First-principles data

NbNaO3 (Cmcm)
functional: r2SCAN meta-GGA
total spin moment: 0.00 μB per formula unit